First-principles data

## LaTh2Os2Ga2 (Immm)
DFT (r2SCAN) results
net magnetic moment: 0.00 μB/formula unit

## CeIrSi3 (I4mm)
DFT (PBEsol) results
magnetic moment per formula unit: 0.29 μB

## Nb2Co3Ir3 (Pmmm)
DFT (r2SCAN) results
net moment per formula unit: 0.00 μB

## molybdenum trichloride (R-3c)
rSCAN results
magnetic moment: 0.00 μB/formula unit